Mg2IrPt2Zn [P3m1, #156] / DFT-r2SCAN / mass density 13.23 g/cc / energy above the convex hull of competing phases 43 meV per atom / cohesive energy (E_coh) 4.53 eV per atom / D(E_F) 0.207 per eV per atom
Cs2Hg3Se4 [Ibam, #72] / r²SCAN+rVV10 / electron density-of-states effective mass 0.24 m_e / electron effective mass in the lightest direction 0.19 m_e / largest principal value of the conduction-band effective mass tensor 0.31 m_e / energy of the next band above the CBM at the same k-point, relative to the CBM 0.74 eV / m*_DOS,h 4.77 m_e / hole effective mass in the lightest direction 2.08 m_e